| formula | space group | method | volume of the conventional unit cell [Å³] | number of formula units Z |
|---|---|---|---|---|
| RhNiCuAl | Pmmm, no. 47 | DFT-LDA | 46.88 | 1 |